First-principles data

Compound  Space group  Functional  Result
Ti$_3$Co$_2$Ir intermetallic  P4/mmm  r²SCAN  field gradient Vzz (Co) 1.78 ×10²¹ V/m²; field gradient's asymmetry (Co) 0.00; quadrupole coupling size (Co) 18.1 MHz; highest NQR line (Co) 3.87 MHz
CuGa12Al6  R-3  r²SCAN  field gradient Vzz (Cu) -0.24 ×10²¹ V/m²; field gradient's asymmetry (Cu) 0.00; quadrupole coupling size (Cu) 1.25 MHz; highest NQR line (Cu) 0.627 MHz; field gradient Vzz (Al) -1.08 ×10²¹ V/m²; field gradient's asymmetry (Al) 0.68
Li8Sb2Te  Immm  r²SCAN  field gradient Vzz (Sb) -4.22 ×10²¹ V/m²; field gradient's asymmetry (Sb) 0.79; quadrupole coupling size (Sb) 55.3 MHz; highest NQR line (Sb) 15.2 MHz; field gradient Vzz (Te) -6.91 ×10²¹ V/m²; field gradient's asymmetry (Te) 0.92
HfTi$_5$Mn$_4$ intermetallic  P4/mmm  r²SCAN  field gradient Vzz (Hf) -3.39 ×10²¹ V/m²; field gradient's asymmetry (Hf) 0.00; quadrupole coupling size (Hf) 276 MHz; highest NQR line (Hf) 59.2 MHz
RaKPS$_4$  Pnma  r2SCAN+rVV10  field gradient Vzz (P) 0.75 ×10²¹ V/m²; field gradient's asymmetry (P) 0.28
Sb$_3$AsTe$_6$  P2$_1$/m  r2SCAN+rVV10  field gradient Vzz (As) -7.94 ×10²¹ V/m²; field gradient's asymmetry (As) 0.33; quadrupole coupling size (As) 59.7 MHz; highest NQR line (As) 30.4 MHz
Rb6BaI8  Fm-3m  r2SCAN+rVV10  field gradient Vzz (Rb) 0.60 ×10²¹ V/m²; field gradient's asymmetry (Rb) 0.67; quadrupole coupling size (Rb) 1.93 MHz; highest NQR line (Rb) 1.03 MHz; field gradient Vzz (Ba) 0.00 ×10²¹ V/m²
V$_6$MnRu intermetallic  Amm2  r²SCAN  field gradient Vzz (Mn) -1.40 ×10²¹ V/m²; field gradient's asymmetry (Mn) 0.09; quadrupole coupling size (Mn) 11.2 MHz; highest NQR line (Mn) 3.34 MHz; field gradient Vzz (Ru) -2.23 ×10²¹ V/m²; field gradient's asymmetry (Ru) 0.18
Fr2PtF6  P-3m1  r²SCAN  field gradient Vzz (Fr) 6.45 ×10²¹ V/m²; field gradient's asymmetry (Fr) 0.00; field gradient Vzz (F) 21.4 ×10²¹ V/m²; field gradient's asymmetry (F) 0.04
Zn$_2$MnBa$_2$As$_2$O$_2$  I4/mmm  r²SCAN  field gradient Vzz (Ba) -0.03 ×10²¹ V/m²; field gradient Vzz (Mn) 13.1 ×10²¹ V/m²; field gradient's asymmetry (Mn) 0.00; quadrupole coupling size (Mn) 104 MHz; highest NQR line (Mn) 31.3 MHz; field gradient Vzz (Zn) -0.70 ×10²¹ V/m²
Sc$_5$Ir$_4$Ag intermetallic  P4/mmm  r²SCAN  field gradient Vzz (Ag) 3.94 ×10²¹ V/m²; field gradient's asymmetry (Ag) 0.00
PdCuAu$_2$ intermetallic  P4/mmm  r²SCAN  field gradient Vzz (Pd) 0.72 ×10²¹ V/m²; field gradient's asymmetry (Pd) 0.00; quadrupole coupling size (Pd) 11.5 MHz; highest NQR line (Pd) 3.44 MHz; field gradient Vzz (Cu) -0.75 ×10²¹ V/m²; field gradient's asymmetry (Cu) 0.00
Sc$_3$Rh$_4$ intermetallic  R$\bar{3}$  r²SCAN  field gradient Vzz (Sc) -0.89 ×10²¹ V/m²; field gradient's asymmetry (Sc) 0.10; quadrupole coupling size (Sc) 4.73 MHz; highest NQR line (Sc) 1.01 MHz
MgZrZn$_{11}$ intermetallic  C2/m  r²SCAN  field gradient Vzz (Mg) 1.10 ×10²¹ V/m²; field gradient's asymmetry (Mg) 0.45; quadrupole coupling size (Mg) 5.28 MHz; highest NQR line (Mg) 1.53 MHz; field gradient Vzz (Zr) 1.69 ×10²¹ V/m²; field gradient's asymmetry (Zr) 0.98
gold indium germanide (Au$_3$In$_2$Ge)  Cmc2$_1$  r²SCAN  field gradient Vzz (In) -4.39 ×10²¹ V/m²; field gradient's asymmetry (In) 0.41; quadrupole coupling size (In) 82.0 MHz; highest NQR line (In) 13.5 MHz; field gradient Vzz (Ge) 4.76 ×10²¹ V/m²; field gradient's asymmetry (Ge) 0.70
cesium indium chromium chloride (CsIn$_2$CrCl$_6$)  Pmn2$_1$  r2SCAN+U+rVV10  field gradient Vzz (Cs) 8.73 ×10²¹ V/m²; field gradient's asymmetry (Cs) 0.26; quadrupole coupling size (Cs) 0.724 MHz; highest NQR line (Cs) 0.154 MHz; field gradient Vzz (In) 3.48 ×10²¹ V/m²; field gradient's asymmetry (In) 0.51
indium protactinium tin telluride (In$_3$PaSn$_2$Te$_6$)  C2/m  r2SCAN+rVV10  field gradient Vzz (Sn) -2.14 ×10²¹ V/m²; field gradient's asymmetry (Sn) 0.40
KNa2GaI4  P2/m  r2SCAN+rVV10  field gradient Vzz (K) -0.30 ×10²¹ V/m²; field gradient's asymmetry (K) 0.60; quadrupole coupling size (K) 0.443 MHz; highest NQR line (K) 0.234 MHz; field gradient Vzz (Ga) -0.30 ×10²¹ V/m²; field gradient's asymmetry (Ga) 0.52
Sn$_2$LiSeS$_3$  R$\bar{3}$m  r²SCAN  field gradient Vzz (Li) 0.07 ×10²¹ V/m²; field gradient's asymmetry (Li) 0.00; quadrupole coupling size (Li) 0.070 MHz; highest NQR line (Li) 0.035 MHz; field gradient Vzz (Se) -6.70 ×10²¹ V/m²; field gradient's asymmetry (Se) 0.00
barium silver zirconium selenide (Ba$_2$AgZrSe$_5$)  Cmc2$_1$  r2SCAN+rVV10  field gradient Vzz (Ag) -4.91 ×10²¹ V/m²; field gradient's asymmetry (Ag) 0.30; field gradient Vzz (Zr) -4.77 ×10²¹ V/m²; field gradient's asymmetry (Zr) 0.41; quadrupole coupling size (Zr) 20.3 MHz; highest NQR line (Zr) 5.91 MHz
NiPtSn intermetallic  P2$_1$/m  r²SCAN  field gradient Vzz (Ni) 1.13 ×10²¹ V/m²; field gradient's asymmetry (Ni) 0.14; quadrupole coupling size (Ni) 4.42 MHz; highest NQR line (Ni) 2.22 MHz; field gradient Vzz (Sn) -7.25 ×10²¹ V/m²; field gradient's asymmetry (Sn) 0.40
Ti$_2$CuZn intermetallic  P4/mmm  r²SCAN  field gradient Vzz (Ti) 0.36 ×10²¹ V/m²; field gradient's asymmetry (Ti) 0.00; quadrupole coupling size (Ti) 2.16 MHz; highest NQR line (Ti) 0.464 MHz; field gradient Vzz (Cu) 0.13 ×10²¹ V/m²; field gradient's asymmetry (Cu) 0.00
Ba$_3$Mg$_2$Al$_7$ intermetallic  R$\bar{3}$m  r²SCAN  field gradient Vzz (Mg) -1.00 ×10²¹ V/m²; field gradient's asymmetry (Mg) 0.00; quadrupole coupling size (Mg) 4.81 MHz; highest NQR line (Mg) 1.44 MHz
gadolinium palladium silicide (Gd$_2$Pd$_6$Si)  R$\bar{3}$m  r²SCAN  field gradient Vzz (Gd) 1.88 ×10²¹ V/m²; field gradient's asymmetry (Gd) 0.00; quadrupole coupling size (Gd) 57.6 MHz; highest NQR line (Gd) 28.8 MHz; field gradient Vzz (Pd) -8.35 ×10²¹ V/m²; field gradient's asymmetry (Pd) 0.76